Compound; Symmetry; Theory; Result
HfVS2Se2; No. 8; rVV10; cell volume (12 atoms) 263.4 Å³
Ga3NPAs; No. 156; RPBE; cell volume (Z = 1) 117.8 Å³
W2MoSi6; C2/m; PET-MAD-S 1.6 (machine-learned potential); "cell volume 239.7 Å³; number of formula units Z 2"
CuIn; Pm-3m; r2SCAN; "cell volume 34.06 Å³; number of atoms in the cell 2"
Ti2Mo2CN3; No. 156; MACE-MPA-0 (machine-learned potential); "cell volume 80.52 Å³; number of formula units Z 1"
SCl4F2; No. 82; r²SCAN+D4; cell volume (Z = 8) 1340 Å³
Ge2IBr3; P-3m1; r²SCAN+rVV10; "cell volume 371.2 Å³; number of atoms in the cell 12"
Mg2Ru2O8ClF; Cm; PBEsol; "cell volume 469.6 Å³; number of atoms in the cell 28"
LiMgAs; P4/nmm; r²SCAN+rVV10; "cell volume (Z = 2) 118.5 Å³; volume per atom 19.75 Å³"
Pb3Sc4O9; No. 146; r2SCAN; "cell volume (hexagonal axes) 672.8 Å³; number of atoms in the cell 48"
La2ThO5; R-3m; HSE06; cell volume (hexagonal axes, 24 atoms) 375.1 Å³
Mo6RuAg; No. 200; BEEF-vdW; "cell volume 127.3 Å³; number of atoms in the cell 8; volume per atom 15.92 Å³"
NaAm2S3; No. 71; r2SCAN; cell volume (Z = 2) 287.8 Å³
GaBSb2; No. 156; PET-OMat-S (machine-learned potential); "cell volume 95.33 Å³; number of formula units Z 1"
BeCu2SnS4; No. 121; PET-OMat-S (machine-learned potential); "cell volume 298.7 Å³; number of formula units Z 2; volume per atom 18.67 Å³"
rocksalt GaP; -; optB88-vdW; "cell volume 141.2 Å³; number of atoms in the cell 8"
Mn6BSiGe; No. 174; r2SCAN; "cell volume 111.5 Å³; number of atoms in the cell 9"
PdNiP; No. 189; PBEsol; "cell volume 110.2 Å³; number of formula units Z 3"
rock-salt LaN; Fm-3m; MS-B86bl; "cell volume 149.0 Å³; number of atoms in the cell 8"
ordered Cd0.4Hg0.6Se0.4Te0.6; No. 8; Stillinger-Weber (force field); cell volume (20 atoms) 626.4 Å³
MnPd7Sb2As2; No. 139; r2SCAN; "cell volume 453.6 Å³; number of atoms in the cell 24; volume per atom 18.90 Å³"
(C3AsN3BrF7)(C3AsN3F8)3; No. 1; HSE06+D3; "cell volume 847.2 Å³; number of atoms in the cell 60; volume per atom 14.12 Å³"
Sc3MgFe; Pmma; r2SCAN; cell volume (10 atoms) 213.0 Å³
SrSn2Sb2; No. 12; r²SCAN50; "cell volume 321.0 Å³; number of formula units Z 2; volume per atom 32.10 Å³"
Cs2SnI6; No. 225; r²SCAN+D3(BJ)-ATM; cell volume (Z = 4) 1604 Å³
SeO2; No. 135; PET-OMat-S+D3(BJ) (machine-learned potential); cell volume (Z = 8) 360.9 Å³
B5P3As2; No. 160; GFN1-xTB (tight binding); "cell volume (hexagonal axes, 30 atoms) 372.0 Å³; volume per atom 12.40 Å³"
In6PSb3As2; C2; r²SCAN+D3(BJ); cell volume (24 atoms) 736.5 Å³
BaRuGe3; I4mm; r2SCAN; "cell volume (Z = 2) 214.4 Å³; volume per atom 21.44 Å³"
Pd3Pt3Sn2Si; No. 189; r2SCAN; "cell volume (Z = 1) 146.9 Å³; volume per atom 16.32 Å³"
rocksalt GeSe; -; r2SCAN; "cell volume (8 atoms) 177.2 Å³; volume per atom 22.14 Å³"
ordered AuIn0.5Al0.5Te2; No. 121; r²SCAN+SOC; "cell volume 504.8 Å³; number of atoms in the cell 16; volume per atom 31.55 Å³"